Simulation summary

Q: What does HSE06 give for Mn2GaC MAX phase (space group P63/mmc)?
A: The lowest ω_opt(Γ) (< 0 if imaginary) is 83.77 cm⁻¹.

Task: estimate the r2SCAN result for SrO₃ (space group Aea2, No. 41) (+4.5% shear deformation between [100] and [010]).
Answer: lowest ω_opt(Γ) (< 0 if imaginary) 62.84 cm⁻¹, mean clamped-ion dielectric constant 2.860 and zero-frequency electronic refractive index (directional average) 1.691

Task: estimate the PBEsol result for Al₂GaNiRh₂Ti₃ (space group Amm2, No. 38).
Answer: lowest ω_opt(Γ) (< 0 if imaginary) 120.3 cm⁻¹

Q: What does PET-MAD-S 1.6 (machine-learned potential) give for hexagonal ZrO (space group P-62m) (+1.6% uniaxial strain along [1-100])?
A: The lowest ω_opt(Γ) (< 0 if imaginary) is 197.0 cm⁻¹.

Task: estimate the LDA result for Y2SnSe4 (space group C2/m).
Answer: lowest ω_opt(Γ) (< 0 if imaginary) 53.85 cm⁻¹

Task: estimate the r2SCAN+D3(BJ)-ATM result for Bi₂PdSrO₆ (space group R3, No. 146).
Answer: lowest ω_opt(Γ) (< 0 if imaginary) 62.60 cm⁻¹, mean clamped-ion dielectric constant 6.967 and zero-frequency electronic refractive index (directional average) 2.639

Q: What does PBEsol give for GaIn₆AlN₈ (space group P3m1, No. 156)?
A: The lowest ω_opt(Γ) (< 0 if imaginary) is 39.30 cm⁻¹.

Task: estimate the r2SCAN result for ZnCdSn2P2As2 (space group C2) (+1% uniaxial strain along [001]).
Answer: lowest ω_opt(Γ) (< 0 if imaginary) 62.01 cm⁻¹

Q: What does PET-OMat-S (machine-learned potential) give for CdZnTe2 (space group R3m)?
A: The lowest ω_opt(Γ) (< 0 if imaginary) is 32.82 cm⁻¹.

Task: estimate the PET-OMat-S (machine-learned potential) result for InZr₃ (space group P6₃/mmc, No. 194).
Answer: lowest ω_opt(Γ) (< 0 if imaginary) 85.50 cm⁻¹

Q: What does PET-OMat-S (machine-learned potential) give for Ga₂In₂Ba (space group I4/mmm, No. 139)?
A: The lowest ω_opt(Γ) (< 0 if imaginary) is 50.75 cm⁻¹.

Q: What does Tersoff (force field) give for Si₃Ge₇ (space group R3m, No. 160) ((0001) plane strained biaxially by -2%)?
A: The lowest ω_opt(Γ) (< 0 if imaginary) is 66.75 cm⁻¹.

Q: What does PET-MAD-S 1.6 (machine-learned potential) give for Al₂Pd (space group Fm-3m, No. 225) ((001) plane strained biaxially by +1.2%)?
A: The lowest ω_opt(Γ) (< 0 if imaginary) is 223.8 cm⁻¹.

Task: estimate the PET-OMat-S (machine-learned potential) result for chalcopyrite TlCuSe₂ (in the CuInSe₂ lattice).
Answer: lowest ω_opt(Γ) (< 0 if imaginary) 41.05 cm⁻¹

Task: estimate the SevenNet-l3i5 (machine-learned potential) result for ScGaGe₂O₇ (space group C2, No. 5).
Answer: lowest ω_opt(Γ) (< 0 if imaginary) 54.01 cm⁻¹

Task: estimate the r2SCAN result for AlTa₃C (space group Cmcm, No. 63) (in the Ta₃GaC lattice).
Answer: lowest ω_opt(Γ) (< 0 if imaginary) 98.86 cm⁻¹

Task: estimate the r2SCAN result for Sc3AlN4 (space group Pm-3m) (at 4 GPa).
Answer: lowest ω_opt(Γ) (< 0 if imaginary) -95.74 cm⁻¹

Task: estimate the rVV10 result for Hf₃S₃Se₂Te (space group P3m1, No. 156) ((0001) plane strained biaxially by +0.75%).
Answer: lowest ω_opt(Γ) (< 0 if imaginary) 18.01 cm⁻¹

Task: estimate the r2SCAN result for LuAg2 (space group I4/mmm).
Answer: lowest ω_opt(Γ) (< 0 if imaginary) 114.0 cm⁻¹, phonon-limited basal-plane resistivity at 300 K 7.671 μΩ cm, phonon contribution to the c-axis resistivity at 300 K 7.544 μΩ cm, electron-phonon coupling constant λ 0.155 and mean free path le of conduction electrons at 300 K 22.94 nm

Q: What does PBEsol give for In₃N₂P (space group I-4m2, No. 119)?
A: The lowest ω_opt(Γ) (< 0 if imaginary) is 70.19 cm⁻¹.

Q: What does PET-OMAD-S (machine-learned potential) give for PdRhMg₄ (space group P4/mmm, No. 123)?
A: The lowest ω_opt(Γ) (< 0 if imaginary) is 60.79 cm⁻¹.

Q: What does EAM (force field) give for Pd₃Pt₂ (space group I4/mmm, No. 139) ((110) plane strained biaxially by +1%)?
A: The lowest ω_opt(Γ) (< 0 if imaginary) is 59.67 cm⁻¹.

Task: estimate the rVV10 result for ZrSn2S4Se2 (space group P3m1) (at 3 GPa).
Answer: lowest ω_opt(Γ) (< 0 if imaginary) 30.22 cm⁻¹

Q: What does r2SCAN give for VCdCaO₄ (space group Cm, No. 8)?
A: The lowest ω_opt(Γ) (< 0 if imaginary) is -86.50 cm⁻¹.